r2SCAN predicts that Ag2AlF5 in Immm (temp. 300 K) has a 100 × F_cubic/F_harmonic at classical thermal displacements of 19, a four-phonon scattering as a percentage of all scattering of heat-carrying phonons of 20 and a coherences' conductivity κ_C as a percentage of total lattice thermal conductivity of 19.
r2SCAN gives F6PdSn in P-31c (temp. 300 K) a 100 × F_cubic/F_harmonic at classical thermal displacements of 20, a four-phonon scattering as a percentage of all scattering of heat-carrying phonons of 14 and a coherences' conductivity κ_C as a percentage of total lattice thermal conductivity of 9.
r²SCAN+rVV10 predicts that CuHg2AlTe4 in Pmn21 (at 300 K) has a 100 × F_cubic/F_harmonic at classical thermal displacements of 24, a four-phonon scattering as a percentage of all scattering of heat-carrying phonons of 27 and a coherences' conductivity κ_C as a percentage of total lattice thermal conductivity of 8.
r2SCAN predicts that HfO4Zr in P2_1/c (temp. 600 K) has a 100 × F_cubic/F_harmonic at classical thermal displacements of 20, a four-phonon scattering as a percentage of all scattering of heat-carrying phonons of 11 and a coherences' conductivity κ_C as a percentage of total lattice thermal conductivity of 9.
r2SCAN gives NaP in P2_12_12_1 (temp. 300 K) a 100 × F_cubic/F_harmonic at classical thermal displacements of 26, a four-phonon scattering as a percentage of all scattering of heat-carrying phonons of 15 and a coherences' conductivity κ_C as a percentage of total lattice thermal conductivity of 27.
r2SCAN predicts that tetragonal P2Zn (temp. 600 K) has a 100 × F_cubic/F_harmonic at classical thermal displacements of 23, a four-phonon scattering as a percentage of all scattering of heat-carrying phonons of 11 and a coherences' conductivity κ_C as a percentage of total lattice thermal conductivity of 3.
r²SCAN+U+rVV10 predicts that Cl6Fr2V in I4/mmm (temp. 300 K) has a 100 × F_cubic/F_harmonic at classical thermal displacements of 25, a four-phonon scattering as a percentage of all scattering of heat-carrying phonons of 17 and a coherences' conductivity κ_C as a percentage of total lattice thermal conductivity of 8.
r2SCAN gives HoLiO2 in P2_1/c (temp. 300 K) a 100 × F_cubic/F_harmonic at classical thermal displacements of 17, a four-phonon scattering as a percentage of all scattering of heat-carrying phonons of 4 and a coherences' conductivity κ_C as a percentage of total lattice thermal conductivity of 6.